crystal & space group & theory & plasma frequency [eV] & rms Fermi velocity [×10⁵ m/s] & resistivity times mean free path [×10⁻¹⁶ Ω m²] & lowest plasma frequency [eV] & highest plasma frequency [eV] & resistivity times mean free path along best axis [×10⁻¹⁶ Ω m²] \\
\hline
CaPtCd$_2$ & Pnma & DFT (r2SCAN) & 3.88 & 5.26 & 18.4 & 3.57 & 4.39 & 15.0 \\